According to r2SCAN, MgNi₄Sc in F4̄3m has a reflectance at 450 nm of 46 %, a reflectance at 550 nm of 59 %, a reflectance at 633 nm of 67 % and a reflectance at 650 nm of 69 %. At the r2SCAN level, Ca₄PdZn in P4/mmm shows a reflectance at 450 nm of 44 %, a reflectance at 550 nm of 69 %, a reflectance at 633 nm of 72 % and a reflectance at 650 nm of 72 %. According to r2SCAN, Ge₃Rh₄SnSr₂ in P4̄m2 has a reflectance at 450 nm of 45 %, a reflectance at 550 nm of 52 %, a reflectance at 633 nm of 60 % and a reflectance at 650 nm of 62 %. At the r2SCAN level, Al₂NiZr₆ in P6̄2m shows a reflectance at 450 nm of 52 %, a reflectance at 550 nm of 53 %, a reflectance at 633 nm of 58 % and a reflectance at 650 nm of 57 %. At the r2SCAN level, CrMnTaTi in F4̄3m shows a reflectance at 450 nm of 55 %, a reflectance at 550 nm of 54 %, a reflectance at 633 nm of 50 % and a reflectance at 650 nm of 49 %. According to r2SCAN, In₄ScZr₃ in P4/mmm has a reflectance at 450 nm of 47 %, a reflectance at 550 nm of 46 %, a reflectance at 633 nm of 47 % and a reflectance at 650 nm of 48 %. At the r2SCAN level, HfMg₃Zn₄ in I4/mmm shows a reflectance at 450 nm of 57 %, a reflectance at 550 nm of 60 %, a reflectance at 633 nm of 62 % and a reflectance at 650 nm of 63 %. According to r2SCAN, ReCoB in Pnma has a reflectance at 450 nm of 54 %, a reflectance at 550 nm of 62 %, a reflectance at 633 nm of 65 % and a reflectance at 650 nm of 65 %.